Within MN15, ordered Ca2Al1.5Ga0.5O5 [C2/m] (remark: doubtful: it includes the strain energy of another functional's geometry) is found to have a mixing energy relative to Ca2Al2O5 and Ca2Ga2O5 in the Fmmm structure of 7.428 meV/atom.